DFT results

Within DFT-PBE, Mn6TaPtN2 in P4/mmm, no. 123 (remark: doubtful) is found to have a volume of the unit cell (Z = 1) of 114.7 Å³.

Within MACE-MPA-0 (machine-learned potential), LaScS3 in Cmcm is found to have a unit cell volume of 445.0 Å³ and a number of atoms in the cell of 20.

Ir2Cu in I4/mcm, no. 140 was studied in DFT-PBEsol, where its volume of the conventional unit cell (Z = 4) equals 161.6 Å³ and its volume per atom equals 13.46 Å³.

Within DFT-r2SCAN, HfAuSn in P63mc, no. 186 is found to have a cell volume of 124.3 Å³ and a number of formula units Z of 2.